{"formula": "RbNaOs2O8", "sg": "C2/m", "xc": "r2SCAN shifted to the HSE06 gap", "refractive index at 589 nm (at 40° from a)": 1.54, "refractive index at 589 nm (along b)": 1.64, "refractive index at 589 nm (at 39° from c)": 1.89}